Calculated properties

CrCo2Rh9 (space group P4/mmm, tetragonal) by DFT (r2SCAN) → magnitude of the Co quadrupole coupling constant 36.3 MHz, highest pure quadrupole resonance frequency of cobalt 7.78 MHz
Mg4CuAu3 (space group R-3m) by DFT (r2SCAN) (remark: metallic, and in good metals electrons carry most of the heat) → Pugh's ductility index (B/G) 2.75, speed of longitudinal sound waves 3.77 km/s, vt 1.86 km/s, Debye sound velocity vD 2.09 km/s, Debye temperature 242 K, glass limit of κ_lat 0.63 W/m-K
Na3LiZr3Se8 (space group R-3m, rhombohedral) by DFT (r2SCAN) → conduction-band effective mass 0.69 m_e
Sc2CoCuC (space group P4/mmm, tetragonal) by DFT (r2SCAN) (remark: metallic, and in good metals electrons carry most of the heat) → Pugh's ductility index (B/G) 1.71, speed of longitudinal sound waves 6.67 km/s, vt 3.82 km/s, Debye sound velocity vD 4.24 km/s, Debye temperature 516 K, glass limit of κ_lat 1.3 W/m-K
SrYCuTe3 (space group Cmcm) by r²SCAN+rVV10 → formation energy -1.4 eV atom⁻¹
Ta2CN (space group P-6m2), neutral N vacancy, 36-atom cell, from the pure elements by DFT-PBEsol → defect formation enthalpy ΔHf 3.7 eV
Li6Mg3Tl (space group P21/m, monoclinic) by DFT (r2SCAN) → λ at the reflectance dip 670 nm, R at the reflectance dip 74 %
CuIn2S3Cl (space group R-3m, rhombohedral) by DFT (r2SCAN) → 3d-projected electron count per Cu site in the occupied bands 9.7, centroid of the occupied Cu 3d PDOS (E_VBM = 0) -1.29 eV, 5s-projected electron count per In site in the occupied bands 0.9, centroid of the occupied In 5s PDOS (E_VBM = 0) -6.36 eV, 5p-projected electron count per In site in the occupied bands 1.5, 3p-projected electron count per S site in the occupied bands 4.7
6H-cesium manganese trifluoride by r²SCAN+U → hydrostatic pressure coefficient of the energy gap 45.1 meV/GPa, computed V(dE_g/dV) -2.52 eV, computed volume deformation potential of the minimum direct band gap -2.53 eV, normalized volume derivative of the magnetic moment, (V/M)(dM/dV) 0.06, modulus of hydrostatic compression 55.8 GPa
RhCuAl2 (space group Fm-3m, cubic) by optB88-vdW → atomic volume 14 Å3/atom
Ag2HgGeSe2S2 (space group Fmm2, orthorhombic) by r²SCAN+rVV10 → atomic volume 24 Å3/atom
praseodymium orthovanadate (PrVO4) (space group I41/amd, tetragonal) by r²SCAN+rVV10 → atomic volume 15 Å3/atom